Calculated properties

Formula & Symmetry & Functional & ⟨d$_{NN}$⟩ for C [Å] & ⟨d$_{NN}$⟩ for B [Å] \\
\hline
LaCoBC & Cc & r2SCAN & 1.491 & 1.491 \\